Calculated properties

Crystal  Space group  Case  Functional  Remark  Result
CdCsH₄Rb  Cmcm, no. 63  -  DFT-r2SCAN  -  quadrupole coupling size (Rb) 4.38 MHz; highest NQR line (Rb) 2.45 MHz; field gradient Vzz (Cd) -1.53 ×10²¹ V/m²; field gradient's asymmetry (Cd) 0.88
silicon carbide (SiC)  P6₃mc, no. 186  point defect V_{C}, position 2a, x/a = 0, y/b = 0, z/c = 0.17  r²SCAN with HSE06 band edges  further charges may be stable  emission width at 300 K (hole capture at charge +1) 0.36 eV